Calculated properties

Task: estimate the r²SCAN result for the Ti-Ta-Pd compound TiTaPd4 in #123.
Answer: volume-specific absorption cross-section σ_abs/V of a small sphere in H₂O (400–700 nm) 7.0 μm²/μm³ and volume-specific absorption cross-section σ_abs/V of a small sphere in H₂O (700–1350 nm) 5.5 μm²/μm³

Task: estimate the r2SCAN+rVV10 result for Si67C33 glass (density 2.376 g/cm³) (remark: a learned potential made the glass; this method failed its lab check; its conductivities tend to be low).
Answer: Allen-Feldman thermal conductivity at 300 K 0.839 W/m-K and thermal diffusivity at 300 K 0.468 mm²/s

Q: What does r²SCAN give for the Cr-Rh compound CrRh2 in #139?
A: The DOS at E_F is 0.99 per eV per atom.

Task: estimate the r2SCAN+rVV10 result for the (20-1) surface of KSc5Se8 (potassium scandium selenide) in #12.
Answer: surface ionization potential 4.81 eV